Calculated properties

Formula	Symmetry	Method	Result
barium neptunium oxide (Ba₂NpO₅)	No. 15	r²SCAN	volume of the conventional unit cell 576.6 Å³; number of atoms in the cell 32
Zr	Fm-3m	GGA-PBEsol	volume of the conventional unit cell (4 atoms) 90.68 Å³
KCu4Sb2	R-3m	r2SCAN+rVV10	volume of the conventional unit cell (hexagonal axes, 21 atoms) 424.8 Å³
Hf-Cr compound Hf₂Cr	No. 12	PET-OMat-S (machine-learned potential)	volume of the conventional unit cell (Z = 4) 221.3 Å³; volume per atom 18.44 Å³
YNi₂B₂C	No. 139	r²SCAN	volume of the conventional unit cell (12 atoms) 128.9 Å³
zirconium niobium carbide (ZrNbC₂)	No. 166	GGA-PBE	volume of the conventional unit cell (hexagonal axes, Z = 3) 144.3 Å³; volume per atom 12.03 Å³
Ta-Pd compound Ta₇Pd₆	No. 166	GGA-PBEsol	volume of the conventional unit cell (hexagonal axes) 632.0 Å³; number of atoms in the cell 39; volume per atom 16.20 Å³
Ni-Pd-Al-Pb compound NiPd₃Al₄Pb₄	No. 215	PET-OMat-S (machine-learned potential)	volume of the conventional unit cell 252.1 Å³; number of formula units Z 1
BeZn₃S₃Se	No. 156	PET-OMat-S (machine-learned potential)	volume of the conventional unit cell 156.7 Å³; number of atoms in the cell 8
FrNdHgPoTe₂	No. 63	r2SCAN+rVV10	volume of the conventional unit cell (24 atoms) 956.2 Å³
ordered Sn₀.₅Ge₀.₅S	No. 11	rev-vdW-DF2	volume of the conventional unit cell 183.0 Å³; number of atoms in the cell 8
MnP-type VS	-	optB86b-vdW	volume of the conventional unit cell 106.9 Å³; number of atoms in the cell 8
niobium manganese telluride (NbMn₃Te₄)	No. 215	GGA-PBEsol	volume of the conventional unit cell 216.6 Å³; number of formula units Z 1
Co-Ni-Al compound CoNiAl₂	No. 123	SevenNet-0 (machine-learned potential)	volume of the conventional unit cell 47.41 Å³; number of atoms in the cell 4
MnCoNi2Al4	P4/mmm	GGA-PBEsol	volume of the conventional unit cell (Z = 1) 93.28 Å³; volume per atom 11.66 Å³
CaPrMn2O6	Pmn21	PBE+U	volume of the conventional unit cell 231.6 Å³; number of formula units Z 2
Pd3Sn	R-3m	AM05	volume of the conventional unit cell (hexagonal axes) 188.0 Å³; number of formula units Z 3; volume per atom 15.67 Å³
palladium telluride (PdTe₂)	No. 205	PET-OMat-S (machine-learned potential)	volume of the conventional unit cell 299.2 Å³; number of formula units Z 4
Co4GeSi3	P21	r²SCAN	volume of the conventional unit cell 174.1 Å³; number of formula units Z 2
Ag-Sn compound Ag₈Sn	No. 139	r2SCAN+SOC	volume of the conventional unit cell (Z = 2) 322.4 Å³; volume per atom 17.91 Å³
InAlAsSb	R3m	GGA-PBE	volume of the conventional unit cell (hexagonal axes, 12 atoms) 358.1 Å³
Ba₂Sr₂SeTe₃	No. 65	HSE	volume of the conventional unit cell 622.7 Å³; number of atoms in the cell 16; volume per atom 38.92 Å³
niobium vanadium oxide (NbV₃O₆)	No. 146	r2SCAN+U	volume of the conventional unit cell (hexagonal axes) 321.9 Å³; number of atoms in the cell 30
PtAgC₄N₄	No. 63	r2SCAN+D3(BJ)	volume of the conventional unit cell 712.4 Å³; number of formula units Z 4